Q: What does r²SCAN+rVV10 give for rhombohedral Al17La2 (space group R-3m)?
A: The shear modulus is 32 GPa and the Young's modulus is 85 GPa.

Q: What does r²SCAN with HSE06 band edges give for a N self-interstitial in tetragonal GeMgN2 (space group I-42d) (equilibrated with the crystal's decomposition phases) (remark: further charges may be stable)?
A: The formation energy with Fermi level at valence band top (charge +2) is 2.43 eV, the formation energy with Fermi level at valence band top (charge +1) is 3.20 eV, the formation energy with Fermi level at valence band top (charge 0) is 4.77 eV and the formation energy with Fermi level at valence band top (charge -1) is 7.61 eV.

Q: What does r²SCAN+U shifted to the HSE06 gap give for Li2MnP2O7 (space group P21/c)?
A: The refractive index at long wavelengths is 1.61, the electronic permittivity is 2.60, the refractive index at 589 nm is 1.62, the birefringence at long wavelengths is 0.003, the birefringence at 589 nm is 0.003 and the Abbe number is 76.

Q: What does perturbation theory (r²SCAN) give for Nb3Sb2Te5 (space group I-43m) (temperature: 600, bands: hse06, carriers: holes, doping: 19)?
A: The electronic permittivity, as AMSET was given it is 21.5.

Task: estimate the HSE06 hybrid DFT result for monoclinic AsLuO4 (space group P21/c).
Answer: energy of formation -2.3 eV per atom

Task: estimate the r²SCAN+rVV10 result for B2 ErMg (100)/orthorhombic Si2CN4 (100) (remark: this method failed a lab check: work of separation).
Answer: work of separation 2.38 J/m²

Q: What does r2SCAN meta-GGA give for CaIrGaSn (space group Cmc21)?
A: The mean Bader basin volume (Ca) is 13.6 Å³, the mean Bader basin volume (Ir) is 26.3 Å³, the mean Bader basin volume (Ga) is 18.0 Å³ and the mean Bader basin volume (Sn) is 24.7 Å³.

Task: estimate the vdW-DF2 result for Lu2PdAg (space group P4/mmm) (+1.5% uniaxial strain along [110]).
Answer: energy relative to the unstrained cell 1.346 meV/atom and uniaxial stress, positive in tension 1.197 GPa

Q: What does r2SCAN meta-GGA give for tetragonal PtRhSc2 (space group P4/mmm)?
A: The density of states within about 0.2 eV of the Fermi level is 0.480 states/eV per atom and the mean Fermi velocity is 6.036 10⁵ m/s.

Q: What does PET-OMAD-S (machine-learned potential) give for Al6BiSbTe4 (space group P4/nmm) (2 + 2 superlattice)?
A: The shear modulus (Hill average) is 31.57 GPa, the Young's modulus (Hill average) is 80.22 GPa, the Poisson's ratio (Hill average) is 0.271, the longitudinal speed of sound in a polycrystal is 4.168 km/s, the transverse speed of sound in a polycrystal is 2.337 km/s and the elastic Debye temperature is 268.4 K.

Task: estimate the r²SCAN+rVV10 result for monoclinic Br6KNp2 (space group C2/m).
Answer: electron density of states mass 11 m_e, effective density of conduction states at 300 K 9e+20 per cm³, distance to the next conduction band of its spin 0.15 eV, distance to the conduction bottom of the other spin 0.89 eV, hole mass 4.5 m_e and hole density of states mass 2.9 m_e

Task: estimate the r²SCAN+rVV10 result for a tetragonal Se4Sn5Te(130) slab (space group I4) (top layer Se4Sn5Te, then Se4Sn5Te).
Answer: outer atoms move out from slab middle (Te) 0.10 Å